crystal & symmetry & theory & isomer shift of ¹¹⁹Sn [mm/s] \\
\hline
Gd2SnS2I4 & No. 164 & r2SCAN+rVV10, calibrated & 4.06 \\
Eu2SnCl6 & No. 139 & r2SCAN+rVV10, calibrated & 4.38 \\